Calculated properties

Within r²SCAN, CaMgFeTe3 in Pm, #6 is found to have a total magnetic moment per formula unit of 0.00 μB.
Within r²SCAN+rVV10, Cu3HgTe2 in C2/m, #12 is found to have a total magnetic moment per formula unit of 0.00 μB.
Within r²SCAN+U, Na4Mn2(P2O7)F6 in P2/c, #13 (remark: the magnetic order is undecided) is found to have a total magnetic moment per formula unit of 0.00 μB.
NH4Br phase IV was studied in r²SCAN+rVV10, where its total magnetic moment per formula unit equals 0.00 μB.
Cs2RuI2F4 in C2/m, #12 was studied in r²SCAN+rVV10, where its total magnetic moment per formula unit equals 2.00 μB.
Within r²SCAN, CeAm4N5 in R-3m is found to have a total magnetic moment per formula unit of 0.00 μB.
Within r²SCAN+rVV10, Sc6Sb5Te in C2/m, #12 is found to have a total magnetic moment per formula unit of 0.00 μB.
CoNb2O6 in C2/c was studied in r²SCAN+U (remark: the magnetic order is undecided), where its total magnetic moment per formula unit equals 3.00 μB.
Within r²SCAN+rVV10, ScBr in R-3m, #166 (remark: the magnetic order is undecided) is found to have a total magnetic moment per formula unit of 0.8 μB.
Within r²SCAN+rVV10, CsRb3CaCr3Br6Cl6 in R-3, #148 is found to have a total magnetic moment per formula unit of 12.0 μB.
TiAuZn in P4mm, #99 was studied in HISS (remark: another spin order may be lower), where its total magnetic moment per formula unit equals 1.15 μB.
CoPd in Pm-3m, #221 was studied in revPBE (remark: other calculations of this phase find no net moment), where its total magnetic moment per formula unit equals 2.24 μB.
Within SCAN, MgTiF6 in R-3, #148 is found to have a total magnetic moment per formula unit of 0.00 μB.
Within r²SCAN, alpha-LiAlO2 in R-3m, #166 is found to have a total magnetic moment per formula unit of 0.00 μB.
LaPtIn4 in P4/mmm, #123 was studied in r²SCAN, where its total magnetic moment per formula unit equals 0.00 μB.
Rb3Ac2PaS6 in C2/m, #12 was studied in r²SCAN+rVV10, where its total magnetic moment per formula unit equals 0.00 μB.
Zn4Fe2Al3Ta3N12 in Pc was studied in r²SCAN, where its total magnetic moment per formula unit equals 0.00 μB.
Within optB88-vdW, rhombohedral V2O3 (remark: other calculations of this phase find no net moment) is found to have a total magnetic moment per formula unit of 3.86 μB.
B2 TiPt in Pm-3m was studied in GGA-PBE, where its total magnetic moment per formula unit equals 0.00 μB.
MnFe3Al2 in Cmmm, #65 was studied in optB86b-vdW+SOC, where its total magnetic moment per formula unit equals 1.52 μB.
Within r²SCAN, CaY3Ga2 in Pmc21 is found to have a total magnetic moment per formula unit of 0.00 μB.
Li2BaPt2 in P4/mmm, #123 was studied in r²SCAN, where its total magnetic moment per formula unit equals 0.00 μB.
Within GGA-PBEsol, Zr2MnFeRu4 in I4/mmm (remark: another spin order may be lower) is found to have a total magnetic moment per formula unit of 7.17 μB.
Na2Si2O5 in Ccc2, #37 was studied in r²SCAN+rVV10, where its total magnetic moment per formula unit equals 0.00 μB.
KBaMnIO6 in F-43m, #216 was studied in r²SCAN+U, where its total magnetic moment per formula unit equals 0.00 μB.
Within TASK, Ca2MnO4 in I4/mmm, #139 (remark: not the ground state) is found to have a total magnetic moment per formula unit of 3.00 μB.
Within r²SCAN+rVV10, Cu3Ge2Sb5 in P3, #143 is found to have a total magnetic moment per formula unit of 0.00 μB.
perovskite RbMnF3 in Pm-3m was studied in HSE, where its total magnetic moment per formula unit equals 0.00 μB.
RhPt2 in Immm was studied in r²SCAN, where its total magnetic moment per formula unit equals 2.03 μB.
Within r²SCAN, ilmenite MnNiO3 in R-3, #148 is found to have a total magnetic moment per formula unit of 1.0 μB.
RbFeMo2O8 in P-3m1, #164 was studied in r²SCAN+D4 (remark: in its own antiferromagnetic order), where its total magnetic moment per formula unit equals 0.00 μB.
MgCuPI in R3m, #160 was studied in r²SCAN+D3(BJ), where its total magnetic moment per formula unit equals 0.37 μB.